First-principles data

Crystal  Space group  System  Functional  Remark  net magnetization [μB/atom]
AgAuF5  C2/c  -  r2SCAN+rVV10  -  0.00
Hf(CN2)2 (hafnium carbodiimide)  Pbcn  -  DFT-r2SCAN  -  0.00
Ge2 La2 Sc1  Immm  -  DFT-r2SCAN  -  0.00
BaCaV4N8  P-31m  -  DFT-r2SCAN  -  0.00
VSe (vanadium monoselenide)  P6_3/mmc  (0001) biaxial strain, ε = -0.8%  DFT-PBEsol  not the ground state  0.99
Cd1 Dy5  C2/m  -  DFT-r2SCAN  4f moments left out; the magnetic order is undecided  0.10
Ga4Bi3As  P-43m  -  r2SCAN+rVV10  -  0.00
MnCo4Ga3  Pmmm  +2.4% biaxial strain in the (100) plane, other dimensions held  DFT-r2SCAN  doubtful  0.64
Cr1 F8 H2 K2  P2_1/c  -  r2SCAN+U  -  0.15
Bi2 La3 Y1  P-4m2  -  r2SCAN+rVV10  -  0.05
Sr3Co2O5Br2  Cmce  -  r2SCAN+U+rVV10  -  0.00
Cd3 Cs2 F12 Sc1  R-3m  -  DFT-r2SCAN  -  0.05
Ir2 Ta1  Pnma  -  DFT-r2SCAN  -  0.00
O13 P2 V4  P1  -  r2SCAN+U  -  0.21
Co1 Mn1 Na1 Rb1 Se3  Pccn  -  DFT-r2SCAN  -  0.00
Au2 Ga1 Mn1  Fm-3m  -  HSEsol  -  1.10
Co2 Ga2 Ir2 Mn1 Zn1  P4mm  -  DFT-HSE06  -  0.83
Au1 Ni1 Sr3  C2/m  -  DFT-r2SCAN  -  0.05
TiAl4C4  P-3m1  -  DFT-r2SCAN  -  0.00
Co1 Mo1 O6 Sr2  C2/m  -  r2SCAN+U  -  0.00
F1 O18 Ru6 Sr4  I23  -  DFT-r2SCAN  -  0.00
Fe1 Mn2 Ni1  P4mm  -  DFT-r2SCAN  -  0.00
Cr1 Cu4 Li3 O8  C2/m  -  r2SCAN+U  -  0.19
Al4 Co1 Rh5  P4/mmm  -  DFT-r2SCAN  -  0.30
Ba2 Cu2 Eu2 O11 Ti2  P4/mmm  -  r2SCAN+U  -  0.00
Fe2 Ge1 (110) surface  I4/mmm  d_slab = 10.8 Å  r2SCAN+rVV10  -  1.74
LuFeC  P42/mmc  -  DFT-r2SCAN  -  0.00
Ca2ZnMnO5  Cmc21  -  r2SCAN+U  -  0.33
Cr7 Cs24 O28 V1  P1  -  DFT-HSE06  the magnetic order is undecided  0.05
CdSiO3  P21/c  -  r2SCAN+rVV10  -  0.00
Mg2 Mn1 S6 Y2  C2/m  -  TASK  -  0.45
Ge2 Te3  P-31m  -  DFT-r2SCAN  -  0.00